Computed values

compound, symmetry, case, method, remark, result
TaFeRuGa, "F-43m, cubic", -, r2SCAN, -, rms displacement along one axis at 298 K (Ta) 0.050 Å; rms displacement along one axis at 298 K (Fe) 0.057 Å; rms displacement along one axis at 298 K (Ru) 0.050 Å; rms displacement along one axis at 298 K (Ga) 0.061 Å
Sc3AlO6, Cmc21, -, r2SCAN, -, theoretical least direct gap 4.70 eV
CdZn5S4Se2, "P3m1, trigonal", applied [11-20]–[1-100] shear of +2.25%, r2SCAN+D4, -, energy relative to the unstrained cell 0.964 meV/atom; shear stress 0.647 GPa
Se2F, "P1, triclinic", -, r2SCAN+rVV10 and r2SCAN, -, strongest Raman line 105 cm-1; strongest Raman line percent of area 22; strongest Raman line efficiency 49000 ×10⁻⁹ per cm per sr; total Raman efficiency 220000 ×10⁻⁹ per cm per sr; mean electronic permittivity 7.23
Na5CeSe4, Immm, -, r2SCAN+rVV10 shifted to the HSE06 gap, -, onset of direct absorption at 1 per μm 4.27 eV; theoretical onset above band gap 1.35 eV; onset of direct absorption at 10 per μm 4.88 eV; direct absorption at 589 nm 0.00 per μm; efficiency of an ideal solar cell 0.5 μm thick by direct absorption 0.8 %
Ba2GaSe4, "P2_1/c, monoclinic", -, r2SCAN+rVV10, -, mean electron effective mass 0.72 electron masses
Ruddlesden-Popper strontium orthostannate, "I4/mmm, tetragonal", "Sn 3d, reference: white tin, in space group 141", r2SCAN, -, binding energy from the valence band top 484.17 eV; binding energy shift -0.73 eV; initial state part of the shift -2.59 eV; screening part of the shift 1.85 eV
La2NiPt4Sb3, "P-4m2, tetragonal", -, r2SCAN, -, nearest neighbours (Ni–Pt) 2.58 Å; nearest neighbours (Pt–Sb) 2.58 Å; nearest neighbours (La–Sb) 3.45 Å
La2Al, "Pnma, orthorhombic", -, r2SCAN, -, density 5.48 g/cm³
TeSO4, Cc, -, HSE06, -, theoretical least direct gap 4.55 eV; theoretical band gap with spin-orbit coupling 4.03 eV; theoretical least direct gap with spin-orbit coupling 4.39 eV
Na4HgP2, "R-3m, rhombohedral", "La_Hg defect, under the most favorable growth conditions for the defect", r2SCAN+rVV10 with HSE06 band edges, further charges may be stable, formation energy with Fermi level in mid gap 1.76 eV
Hg2AsCl2, C2/m, -, r2SCAN+SOC, -, r2SCAN gap with the coupling 1.71 eV
orthorhombic palladium disulfide, -, electron carriers, r2SCAN+SOC, "The undoped crystal's own electrons and holes change the coefficient by 10 μV/K or more up to 10¹⁹ per cm³ at 300 K, up to 10²⁰ at 600 K and up to 10²⁰ at 900 K, and the second set's often at heavier doping and lower temperature too. Those values hang on the gap, and on giving electrons and holes the same relaxation time. r2SCAN usually makes a gap too narrow. HSE06 gives these bands a gap of 0.86 eV", Seebeck coefficient at 900 K (doping 1e+18 per cm³) -22 μV/K; Seebeck coefficient at 900 K (doping 1e+19 per cm³) -29 μV/K; Seebeck coefficient at 900 K (doping 1e+20 per cm³) -94 μV/K; Seebeck coefficient at 900 K (doping 1e+21 per cm³) -145 μV/K
Gd3YO6 (0001), "R-3, rhombohedral", -, r2SCAN+rVV10, -, surface energy 1.45 J/m²
BaPtN, "P4_2/mmc, tetragonal", -, r2SCAN, -, volume 21.0 Å³ per atom
MgTi2O4, Fd-3m, +1% uniaxial strain along [001], r2SCAN, -, lowest optical phonon at the zone centre (negative if imaginary) 182.4 cm⁻¹